Simulation summary

DFT-r2SCAN gives AgZn(SO4)2 (C2/m) a per-atom electron population of the occupied O(2p) states of 4.9 and a mean energy of the filled oxygen 2p states measured from the valence band edge of -3.67 eV.

r²SCAN+rVV10 gives RbAg2AsS4 (I-42m) a per-atom electron population of the occupied Rb(4p) states of 6.0, a mean energy of the filled rubidium 4p states measured from the valence band edge of -10.58 eV, a per-atom electron population of the occupied Ag(4d) states of 9.8, a mean energy of the filled silver 4d states measured from the valence band edge of -3.57 eV, a per-atom electron population of the occupied As(4s) states of 1.4 and a mean energy of the filled arsenic 4s states measured from the valence band edge of -13.77 eV.